At the HSE06 level, C_O–Naᵢ in alpha-quartz SiO₂ [P3₂21] (remark: C_O–Na_i(+3) may not be converged; the host may rearrange around C_O–Na_i(+3)) shows an E_b (Fermi level at the valence band maximum, positive means attraction) of -1.60 eV.